K(H$_{3}$PO$_{4}$)(H$_{2}$PO$_{4}$) (P2$_{1}$/c) / DFT-r2SCAN / effective mass of holes at 18° to the c-axis: 6.6 mₑ / effective mass of holes at 18° to the bc-plane normal: 18 mₑ / hole effective mass along b: 28 mₑ
Ba2TbReO6 (Fm-3m) / DFT-r2SCAN / Ba 5p orbital occupancy per atom: 5.9 / mean energy of the filled barium 5p states measured from the Fermi level: -13.28 eV / Tb 5d orbital occupancy per atom: 1.4 / mean energy of the filled terbium 5d states measured from the Fermi level: -4.75 eV / Re 5d orbital occupancy per atom: 4.3 / mean energy of the filled rhenium 5d states measured from the Fermi level: -5.01 eV
Pbam Pb3O4(110) on Fm-3m Cs2PtCl6(111) / r²SCAN+rVV10 / work of separation W$_{sep}$: 0.354 J m-2 / shortest nearest-neighbour distance across the interface: 3.11 Å / interface dipole barrier: 0.0619 eV
intermetallic Nb$_{3}$CrMn$_{2}$ (P4/mmm) / DFT-r2SCAN / DOS at E$_{F}$: 0.40 per eV per atom
Nb$_{2}$AlC MAX phase, neutral carbon vacancy defect, carbon chemical potential at its upper limit / DFT-r2SCAN / energy of formation: 2.47 eV
intermetallic Co$_{5}$Ni (10$\bar{1}$0) surface (P$\bar{6}$2m), terminated by 2 Co, with CoNi beneath / DFT-r2SCAN / surface energy: 2.52 J m-2
KGaPH (P3m1) / DFT-r2SCAN / constant-volume specific heat capacity at 298 K: 0.534 J/(g K)
Ti$_{6}$ZnSb$_{2}$ (titanium zinc antimonide) (P$\bar{6}$2m) / DFT-r2SCAN / ε$_{1}$ at 633 nm: -1.5 / imaginary part of the relative permittivity at 633 nm: 20
RbAgF$_{3}$ (rubidium silver fluoride) (Pm$\bar{3}$m), u: 5.5, double counting: following, kelvin: 600 / PBEsol+DMFT at 600 K with U = 5.5 eV / percentage of magnetic-ion-derived states at the poorer edge of the DMFT gap E$_{g}$, reported as 0 if E$_{g}$ is zero or set by a wide band: 78 %
intermetallic Nd$_{2}$Co$_{13}$Ru$_{4}$ (R3m) / DFT-r2SCAN / ρ$_{calc}$: 9.13 g/cm³ / energy above the convex hull of competing phases: 105 meV/atom / DOS(E$_{F}$): 0.86 per eV per atom
rock-salt InP (Fm-3m) / DFT-r2SCAN / magnetic moment per atom: 0.00 μB per atom
In2SnSi3O11 (P1) / r²SCAN+rVV10 / CBM effective mass: 0.49 mₑ
Fm$\bar{3}$m BaS(100)/P6$_{3}$/m PrBr$_{3}$(11$\bar{2}$0) stack / r²SCAN+rVV10 / work of separation W$_{sep}$: 0.191 J m-2 / shortest nearest-neighbour distance across the interface: 3.45 Å / interface dipole barrier: -0.0557 eV
intermetallic SrSc$_{4}$Zn$_{5}$ (101) surface (P4/mmm), thickness t = 10.0 Å / BEEF-vdW / calculated electronic band gap: 0.00 eV
Sr$_{2}$DyNbO$_{6}$ (strontium dysprosium niobium oxide) (P2$_{1}$/c), evaluated at temperature T = 300 K / DFT-r2SCAN / cubic anharmonicity of the forces at classical thermal amplitudes as a percentage of the harmonic term: 15 / percentage contribution of four-phonon processes to the scattering of heat-carrying phonons: 12 / wave-like tunneling share of κ$_{L}$ in percent: 17
ThAgPO (P4/nmm) / r²SCAN shifted to the HSE06 gap / long-wavelength index of refraction: 3.53 / high-frequency relative permittivity: 12.5 / optical constant n at 589 nm: 3.95 / Δn (long-wavelength limit): 0.332 / Δn at 589 nm: 0.194 / direct absorption edge (α = 1 μm⁻¹): 0.73 eV